{"compound": "Ra2IrO5", "space_group": "Pnma", "method": "r2SCAN", "free path beyond which half of the heat is carried at 300 K by the Boltzmann equation in r2SCAN [nm]": 19.8, "share of the heat-carrying phonons' scattering that is by four-phonon collisions at 300 K by the Boltzmann equation in r2SCAN [%]": 6.8}
{"compound": "Al8SiO14", "space_group": "Pmc21", "method": "r2SCAN+rVV10", "free path beyond which half of the heat is carried at 300 K by the Boltzmann equation in r2SCAN [nm]": 26.2, "share of the heat-carrying phonons' scattering that is by four-phonon collisions at 300 K by the Boltzmann equation in r2SCAN [%]": 4.3}
{"compound": "Cs4IrO4", "space_group": "No. 12", "method": "r2SCAN", "free path beyond which half of the heat is carried at 300 K by the Boltzmann equation in r2SCAN [nm]": 8.5, "share of the heat-carrying phonons' scattering that is by four-phonon collisions at 300 K by the Boltzmann equation in r2SCAN [%]": 14.1}
{"compound": "Cs4FeGa3S8", "space_group": "No. 1", "method": "r2SCAN", "free path beyond which half of the heat is carried at 300 K by the Boltzmann equation in r2SCAN [nm]": 7.9, "share of the heat-carrying phonons' scattering that is by four-phonon collisions at 300 K by the Boltzmann equation in r2SCAN [%]": 18.0}